1. monoclinic La2 Ni12 P5 (P2_1/m, #11): r2SCAN number of 5d electrons per lanthanum atom in filled states 2.4, barycentre of the filled part of the La 5d band referenced to the Fermi energy -3.21 eV, number of 4f electrons per lanthanum atom in filled states 0.2, barycentre of the filled part of the La 4f band referenced to the Fermi energy -2.10 eV, number of 3d electrons per nickel atom in filled states 8.8, barycentre of the filled part of the Ni 3d band referenced to the Fermi energy -2.21 eV
2. κ-Co3AlC (Pm-3m, #221): r2SCAN number of 3d electrons per cobalt atom in filled states 7.8, barycentre of the filled part of the Co 3d band referenced to the Fermi energy -2.39 eV, number of 3p electrons per aluminum atom in filled states 2.4, barycentre of the filled part of the Al 3p band referenced to the Fermi energy -4.07 eV, number of 2p electrons per carbon atom in filled states 3.5, barycentre of the filled part of the C 2p band referenced to the Fermi energy -6.05 eV